First-principles data

With DFT (r2SCAN), we obtain for MoV₁₄Ti in Cmmm, no. 65 a Ti-3d N(EF) per eV per Ti atom of 1.18, a V-3d N(EF) per eV per V atom of 1.16 and a Mo-4d N(EF) per eV per Mo atom of 0.53.

With DFT (r2SCAN), we obtain for Sn₃PdCa₃Ge₂ in P6̄2m, no. 189 a Ca-3d N(EF) per eV per Ca atom of 0.21, a Pd-4d N(EF) per eV per Pd atom of 0.32, a Sn-5s N(EF) per eV per Sn atom of 0.11, a Sn-5p N(EF) per eV per Sn atom of 0.33, a Ge-4s N(EF) per eV per Ge atom of 0.071 and a Ge-4p N(EF) per eV per Ge atom of 0.28.

Calculations on La2Ni4GaAs3 in P-4m2 with DFT (r2SCAN) yield a La-5d N(EF) per eV per La atom of 0.44, a La-4f N(EF) per eV per La atom of 0.096, a Ni-3d N(EF) per eV per Ni atom of 0.56, a Ga-4s N(EF) per eV per Ga atom of 0.086, a Ga-4p N(EF) per eV per Ga atom of 0.30 and an As-4s N(EF) per eV per As atom of 0.029.

With DFT (r2SCAN), we obtain for Ta₂Ti₄C₅ in C2/m, no. 12 a Ti-3d N(EF) per eV per Ti atom of 0.55, a Ta-5d N(EF) per eV per Ta atom of 0.38 and a C-2p N(EF) per eV per C atom of 0.090.

With DFT (r2SCAN), we obtain for SnPt₃Ba₃ in Cmcm, no. 63 a Ba-5d N(EF) per eV per Ba atom of 0.56, a Pt-5d N(EF) per eV per Pt atom of 0.36, a Sn-5s N(EF) per eV per Sn atom of 0.028 and a Sn-5p N(EF) per eV per Sn atom of 1.05.

With DFT (r2SCAN), we obtain for Al₂NiMn in P4/mmm, no. 123 a Mn-3d N(EF) per eV per Mn atom of 0.81, a Ni-3d N(EF) per eV per Ni atom of 0.45 and an Al-3p N(EF) per eV per Al atom of 0.22.

With r2SCAN+rVV10, we obtain for Bi₂Sn₂La₅ in Cmce, no. 64 a La-5d N(EF) per eV per La atom of 1.02, a La-4f N(EF) per eV per La atom of 0.070, a Sn-5s N(EF) per eV per Sn atom of 0.007, a Sn-5p N(EF) per eV per Sn atom of 0.10, a Bi-6s N(EF) per eV per Bi atom of 0.007 and a Bi-6p N(EF) per eV per Bi atom of 0.080.

With DFT (r2SCAN), we obtain for Ti9In3O2 in C2 a Ti-3d N(EF) per eV per Ti atom of 0.71, an In-5s N(EF) per eV per In atom of 0.005, an In-5p N(EF) per eV per In atom of 0.090 and an O-2p N(EF) per eV per O atom of 0.047.

With DFT (r2SCAN), we obtain for Zn₆Cu₅Pt in Cmmm, no. 65 a Pt-5d N(EF) per eV per Pt atom of 0.23, a Cu-3d N(EF) per eV per Cu atom of 0.077 and a Zn-3d N(EF) per eV per Zn atom of 0.007.

With DFT (r2SCAN), we obtain for Mg2PdAg in P4/mmm a Pd-4d N(EF) per eV per Pd atom of 0.17 and an Ag-4d N(EF) per eV per Ag atom of 0.030.

Calculations on CuNi₂Y₃ in P4/mmm, no. 123 with DFT (r2SCAN) yield an Y-4d N(EF) per eV per Y atom of 0.66, a Ni-3d N(EF) per eV per Ni atom of 0.44 and a Cu-3d N(EF) per eV per Cu atom of 0.11.

Calculations on Pt₆IrNi in I4/mmm, no. 139 with DFT (r2SCAN) yield a Ni-3d N(EF) per eV per Ni atom of 1.94, an Ir-5d N(EF) per eV per Ir atom of 1.24 and a Pt-5d N(EF) per eV per Pt atom of 0.87.

Calculations on Zr10Ga3Sb3 in P-62m with DFT (r2SCAN) yield a Zr-4d N(EF) per eV per Zr atom of 0.66, a Ga-4s N(EF) per eV per Ga atom of 0.006, a Ga-4p N(EF) per eV per Ga atom of 0.098, a Sb-5s N(EF) per eV per Sb atom of 0.005 and a Sb-5p N(EF) per eV per Sb atom of 0.064.

Calculations on Zn₃Pt₂Ti in C2/m, no. 12 with DFT (r2SCAN) yield a Ti-3d N(EF) per eV per Ti atom of 0.83, a Pt-5d N(EF) per eV per Pt atom of 0.14 and a Zn-3d N(EF) per eV per Zn atom of 0.006.

Calculations on Ni2TeO6 in P42/mnm with r2SCAN+U yield a Ni-3d N(EF) per eV per Ni atom of 0.23, a Te-5s N(EF) per eV per Te atom of 0.001, a Te-5p N(EF) per eV per Te atom of 0.014 and an O-2p N(EF) per eV per O atom of 0.16.

Calculations on BiLa₄Se₂S in Imma, no. 74 with r2SCAN+rVV10 yield a La-5d N(EF) per eV per La atom of 0.73, a La-4f N(EF) per eV per La atom of 0.17, a Bi-6s N(EF) per eV per Bi atom of 0.001, a Bi-6p N(EF) per eV per Bi atom of 0.14, a Se-4p N(EF) per eV per Se atom of 0.059 and a S-3p N(EF) per eV per S atom of 0.046.

Calculations on Rh₁₂Sr₂P₇ in P3̄, no. 147 with DFT (r2SCAN) yield a Sr-4d N(EF) per eV per Sr atom of 0.24, a Rh-4d N(EF) per eV per Rh atom of 0.79 and a P-3p N(EF) per eV per P atom of 0.30.

With DFT (r2SCAN), we obtain for GaCuMn in P6̄2m, no. 189 a Mn-3d N(EF) per eV per Mn atom of 0.51, a Cu-3d N(EF) per eV per Cu atom of 0.099, a Ga-4s N(EF) per eV per Ga atom of 0.049 and a Ga-4p N(EF) per eV per Ga atom of 0.28.

With DFT (r2SCAN), we obtain for ScNdGe in I4/mmm, no. 139 a Nd-5d N(EF) per eV per Nd atom of 0.47, a Sc-3d N(EF) per eV per Sc atom of 0.79, a Ge-4s N(EF) per eV per Ge atom of 0.005 and a Ge-4p N(EF) per eV per Ge atom of 0.099.

With DFT (r2SCAN), we obtain for Y2Cu2In3 in C2/m an Y-4d N(EF) per eV per Y atom of 0.61, a Cu-3d N(EF) per eV per Cu atom of 0.075, an In-5s N(EF) per eV per In atom of 0.034 and an In-5p N(EF) per eV per In atom of 0.26.

Calculations on Cu₂Sc₃Ge₄ in C2/m, no. 12 with DFT (r2SCAN) yield a Sc-3d N(EF) per eV per Sc atom of 0.49, a Cu-3d N(EF) per eV per Cu atom of 0.074, a Ge-4s N(EF) per eV per Ge atom of 0.013 and a Ge-4p N(EF) per eV per Ge atom of 0.17.

Calculations on AcPdScTe3 in P21/m with r2SCAN+rVV10 yield a Pd-4d N(EF) per eV per Pd atom of 0.054, a Sc-3d N(EF) per eV per Sc atom of 0.068, an Ac-6d N(EF) per eV per Ac atom of 0.046, an Ac-5f N(EF) per eV per Ac atom of 0.008, a Te-5s N(EF) per eV per Te atom of 0.001 and a Te-5p N(EF) per eV per Te atom of 0.025.

With DFT (r2SCAN), we obtain for SrAu2Sn2 in C2/m a Sr-4d N(EF) per eV per Sr atom of 0.36, an Au-5d N(EF) per eV per Au atom of 0.10, a Sn-5s N(EF) per eV per Sn atom of 0.051 and a Sn-5p N(EF) per eV per Sn atom of 0.48.

With DFT (r2SCAN), we obtain for V4GaC2Sb in P-6m2 a V-3d N(EF) per eV per V atom of 0.86, a Ga-4s N(EF) per eV per Ga atom of 0.024, a Ga-4p N(EF) per eV per Ga atom of 0.15, a C-2p N(EF) per eV per C atom of 0.068, a Sb-5s N(EF) per eV per Sb atom of 0.049 and a Sb-5p N(EF) per eV per Sb atom of 0.25.

With DFT (r2SCAN), we obtain for Ga₄ZnPt₃Y₂ in P4̄m2, no. 115 an Y-4d N(EF) per eV per Y atom of 0.86, a Pt-5d N(EF) per eV per Pt atom of 0.31, a Zn-3d N(EF) per eV per Zn atom of 0.016, a Ga-4s N(EF) per eV per Ga atom of 0.039 and a Ga-4p N(EF) per eV per Ga atom of 0.51.

With DFT (r2SCAN), we obtain for Sc4PTe3 in Cmmm a Sc-3d N(EF) per eV per Sc atom of 0.86, a P-3p N(EF) per eV per P atom of 0.028, a Te-5s N(EF) per eV per Te atom of 0.003 and a Te-5p N(EF) per eV per Te atom of 0.061.

Calculations on La5PtCu2 in I4/mcm with DFT (r2SCAN) yield a La-5d N(EF) per eV per La atom of 0.90, a La-4f N(EF) per eV per La atom of 0.093, a Pt-5d N(EF) per eV per Pt atom of 0.13 and a Cu-3d N(EF) per eV per Cu atom of 0.083.

Calculations on LaCu2In in Fm-3m with DFT (r2SCAN) yield a La-5d N(EF) per eV per La atom of 0.57, a La-4f N(EF) per eV per La atom of 0.053, a Cu-3d N(EF) per eV per Cu atom of 0.085, an In-5s N(EF) per eV per In atom of 0.010 and an In-5p N(EF) per eV per In atom of 0.47.

With r2SCAN+U+rVV10, we obtain for Cs2KCu2Cl6 in C2/m a Cu-3d N(EF) per eV per Cu atom of 1.75 and a Cl-3p N(EF) per eV per Cl atom of 0.39.

Calculations on CrTeSe in C2/m, no. 12 with r2SCAN+rVV10 yield a Cr-3d N(EF) per eV per Cr atom of 0.43, a Te-5s N(EF) per eV per Te atom of 0.014, a Te-5p N(EF) per eV per Te atom of 0.51 and a Se-4p N(EF) per eV per Se atom of 0.46.

Calculations on Nb₂Te₃Se in P6̄m2, no. 187 with r2SCAN+rVV10 yield a Nb-4d N(EF) per eV per Nb atom of 0.84, a Te-5s N(EF) per eV per Te atom of 0.006, a Te-5p N(EF) per eV per Te atom of 0.14 and a Se-4p N(EF) per eV per Se atom of 0.17.

With DFT (r2SCAN), we obtain for RuMnCr₂N in Amm2, no. 38 a Cr-3d N(EF) per eV per Cr atom of 0.59, a Mn-3d N(EF) per eV per Mn atom of 0.28, a Ru-4d N(EF) per eV per Ru atom of 0.99 and a N-2p N(EF) per eV per N atom of 0.089.